Task: estimate the r²SCAN+U result for tetragonal PbVO₃.
Answer: energy above hull 15 meV/atom, density 7.42 g/cm³ and formation energy with spin-orbit coupling -2.006 eV/atom

Task: estimate the vdW-DF-cx result for ScHfN2 (P63/mmc).
Answer: density of states within about 0.2 eV of the Fermi level 0.285 states/eV per atom

Task: estimate the r2SCAN result for magnesium palladium tin antimonide (Mg₂Pd₄SnSb) (R3̄m).
Answer: energy of formation -0.63 eV per atom

Q: What does DD-RSH-CAM give for Nᵢ in rutile titanium dioxide (P4₂/mnm)?
A: The transition level above valence band (-1/-3) is 3.27 eV and the transition level below conduction band (-1/-3) is 0.80 eV.

Task: estimate the r2SCAN result for calcium silver germanide (Ca₅Ag₄Ge) (P4/mmm).
Answer: permittivity at 633 nm (ε1) -7.5 and permittivity at 633 nm (ε2) 6.8

Task: estimate the optB88-vdW+SOC result for the W-Mo-Co compound WMoCo (P3m1).
Answer: net moment 0.32 μB per atom

Task: estimate the r2SCAN result for BaMg3Pd (Pm-3m).
Answer: interband ε2 (3 eV) 10 and interband ε2 (5 eV) 2.7

Task: estimate the r2SCAN result for Mg2Pd2In (R-3m).
Answer: mean Bader basin volume (Mg) 6.2 Å³, mean Bader basin volume (Pd) 26.2 Å³ and mean Bader basin volume (In) 21.8 Å³

Q: What does r2SCAN give for Sm₂GeB₂O₈ (Pbcn)?
A: The hole mass (along b) is 4.8 m_e, the hole mass (along c) is 6.9 m_e and the hole mass (along a) is 18 m_e.

Task: estimate the r2SCAN result for CdMg₄S₄Se (I4̄m2).
Answer: lowest optical phonon at the zone centre (negative if imaginary) 53.49 cm⁻¹, mean electronic relative permittivity 4.154, long-wavelength refractive index (mean over directions) 2.038 and birefringence (extraordinary less ordinary index) -0.006

Q: What does PET-MAD-S 1.6 (machine-learned potential) give for Ru₂SiP (P4/mmm)?
A: The elastic constant C44 is 117.1 GPa, the Poisson's ratio (Hill average) is 0.278, the longitudinal speed of sound in a polycrystal is 6.930 km/s, the transverse speed of sound in a polycrystal is 3.841 km/s and the elastic Debye temperature is 550.9 K.

Task: estimate the r²SCAN+rVV10 with HSE06 band edges result for Al_{Zn} in leiteite (zinc metaarsenite).
Answer: zero phonon line (hole capture at charge 0) 3.54 eV, relaxation energy (hole capture at charge 0) 1.40 eV, mean phonon energy (hole capture at charge 0) 51 meV, lower bound on the Huang Rhys factor (hole capture at charge 0) 27.1, classical barrier to nonradiative capture (hole capture at charge 0) 0.82 eV and emission peak if radiative (hole capture at charge 0) 2.14 eV

Q: What does r²SCAN+rVV10 give for BiSb2 (P-3m1)?
A: The plasma frequency is 1.85 eV, the rms Fermi velocity is 7.52 ×10⁵ m/s, the resistivity times mean free path is 112 ×10⁻¹⁶ Ω m², the lowest plasma frequency is 1.83 eV, the highest plasma frequency is 1.90 eV and the resistivity times mean free path along best axis is 103 ×10⁻¹⁶ Ω m².

Q: What does r2SCAN give for TiMn2N (I4/mmm)?
A: The bulk modulus is 135 GPa.

Task: estimate the r²SCAN+SOC result for conduction-band electrons in Bi₂Sb₂Te₃Se₃ (R3m) (remark: The undoped crystal's own electrons and holes change the coefficient by 10 μV/K or more up to 10¹⁹ per cm³ at 300 K, up to 10¹⁹ at 600 K and up to 10²⁰ at 900 K, and the second set's often at heavier doping and lower temperature too. Those values, of which some even have their sign reversed, hang on the gap, and on giving electrons and holes the same relaxation time. r2SCAN usually makes a gap too narrow. HSE06 gives these bands a gap of 0.06 eV).
Answer: Seebeck coefficient at 900 K (doping 1e+20 per cm³) -105 μV/K

Task: estimate the diffusion Monte Carlo on cohesion (with LDA's fixed nodes, against r²SCAN+rVV10) result for ZrP₂O₅F₄ (P2₁/m).
Answer: correction by diffusion Monte Carlo to the cohesive energy -0.01 eV per atom